r2SCAN+rVV10 gives GdKFr2Br6 (No. 225) a gadolinium site moment of 6.96 μB.
r2SCAN+U gives AmMnTeO6 (No. 15) a manganese site moment of 3.41 μB and an americium site moment of 5.41 μB.
r2SCAN meta-GGA gives Cu2Ni5Cr (No. 139) a chromium site moment of 2.32 μB.
r2SCAN meta-GGA gives Pd2Sr6N (No. 14) a nitrogen site moment of 0.03 μB.
r2SCAN meta-GGA predicts that AgCuRhO4 (Imma) has a silver site moment of 0.12 μB, a copper site moment of -0.20 μB and a rhodium site moment of 0.48 μB.
r2SCAN+rVV10 gives C8H7EuO9S (No. 2) a europium site moment of 6.00 μB.
r2SCAN meta-GGA gives Ag3RuF6 (P21/c) a ruthenium site moment of 0.64 μB.
r2SCAN+U gives Na2BaNpCl8 (P2/m) a neptunium site moment of 2.87 μB.